When mobile holes (h⁺) in AgZnInSe3 (space group Cm, no. 8) is calculated with r2SCAN with spin–orbit coupling (remark: The undoped crystal's own electrons and holes change the coefficient by 10 μV/K or more up to 10¹⁹ per cm³ at 600 K and up to 10¹⁹ at 900 K, and the second set's often at heavier doping and lower temperature too. Those values, of which some even have their sign reversed, hang on the gap, and on giving electrons and holes the same relaxation time. r2SCAN usually makes a gap too narrow. HSE06 gives these bands a gap of 0.93 eV), the Seebeck coefficient at 300 K (doping 1e+18 per cm³) is 567 μV/K, the Seebeck coefficient at 300 K (doping 1e+19 per cm³) is 369 μV/K, the Seebeck coefficient at 300 K (doping 1e+20 per cm³) is 173 μV/K and the Seebeck coefficient at 300 K (doping 1e+21 per cm³) is 31 μV/K.
When mobile holes (h⁺) in Cd3Se2S (space group Cc, no. 9) is calculated with HSE06 with spin–orbit coupling, the Seebeck coefficient at 300 K (doping 1e+18 per cm³) is 512 μV/K, the Seebeck coefficient at 300 K (doping 1e+19 per cm³) is 317 μV/K, the Seebeck coefficient at 300 K (doping 1e+20 per cm³) is 146 μV/K and the Seebeck coefficient at 300 K (doping 1e+21 per cm³) is 49 μV/K.
When holes in rhombohedral NaAsF6 (space group R-3) is calculated with HSE06 with spin–orbit coupling (remark: The holes are so heavy that they may hop rather than move in bands, which the calculation assumes), the Seebeck coefficient at 300 K (doping 1e+18 per cm³) is 932 μV/K, the Seebeck coefficient at 300 K (doping 1e+19 per cm³) is 734 μV/K, the Seebeck coefficient at 300 K (doping 1e+20 per cm³) is 536 μV/K and the Seebeck coefficient at 300 K (doping 1e+21 per cm³) is 338 μV/K.
We ran r2SCAN with spin–orbit coupling on mobile holes (h⁺) in thallium cadmium chloride (TlCdCl3) (space group Pnma, no. 62) and found that its Seebeck coefficient at 300 K (doping 1e+18 per cm³) is 596 μV/K, its Seebeck coefficient at 300 K (doping 1e+19 per cm³) is 397 μV/K, its Seebeck coefficient at 300 K (doping 1e+20 per cm³) is 201 μV/K and its Seebeck coefficient at 300 K (doping 1e+21 per cm³) is 41 μV/K.
When holes in NaTa3N5 (space group Cmcm) is calculated with r2SCAN with spin–orbit coupling (remark: The undoped crystal's own electrons and holes change the coefficient by 10 μV/K or more up to 10²¹ per cm³ at 300 K, up to 10²¹ at 600 K and up to 10²¹ at 900 K, and the second set's often at heavier doping and lower temperature too. Those values hang on the overlap, and on giving electrons and holes the same relaxation time. r2SCAN can close a real gap. HSE06 gives these bands no gap), the Seebeck coefficient at 300 K (doping 1e+18 per cm³) is 6 μV/K, the Seebeck coefficient at 300 K (doping 1e+19 per cm³) is 6 μV/K and the Seebeck coefficient at 300 K (doping 1e+21 per cm³) is 2 μV/K.
When holes in type-II clathrate Ge (space group Fd-3m) is calculated with r2SCAN with spin–orbit coupling (remark: The undoped crystal's own electrons and holes change the coefficient by 10 μV/K or more up to 10¹⁸ per cm³ at 900 K, and the second set's often at heavier doping and lower temperature too. Those values hang on the gap, and on giving electrons and holes the same relaxation time. r2SCAN usually makes a gap too narrow. In the DFT code and without spin-orbit coupling, HSE06 gives these bands a gap of 1.43 eV), the Seebeck coefficient at 300 K (doping 1e+18 per cm³) is 551 μV/K, the Seebeck coefficient at 300 K (doping 1e+19 per cm³) is 354 μV/K, the Seebeck coefficient at 300 K (doping 1e+20 per cm³) is 174 μV/K and the Seebeck coefficient at 300 K (doping 1e+21 per cm³) is 71 μV/K.
When mobile holes (h⁺) in alpha-HoSF is calculated with r2SCAN with spin–orbit coupling, the Seebeck coefficient at 300 K (doping 1e+18 per cm³) is 495 μV/K, the Seebeck coefficient at 300 K (doping 1e+19 per cm³) is 301 μV/K, the Seebeck coefficient at 300 K (doping 1e+20 per cm³) is 135 μV/K and the Seebeck coefficient at 300 K (doping 1e+21 per cm³) is 49 μV/K.
When electrons in CuHg2GaTe4 (space group I-42m) is calculated with r2SCAN with spin–orbit coupling (remark: The undoped crystal's own electrons and holes change the coefficient by 10 μV/K or more up to 10¹⁸ per cm³ at 300 K, up to 10¹⁸ at 600 K and up to 10¹⁹ at 900 K, and the second set's often at heavier doping and lower temperature too. Those values hang on the gap, and on giving electrons and holes the same relaxation time. r2SCAN usually makes a gap too narrow), the Seebeck coefficient at 300 K (doping 1e+18 per cm³) is -94 μV/K and the Seebeck coefficient at 300 K (doping 1e+19 per cm³) is -41 μV/K.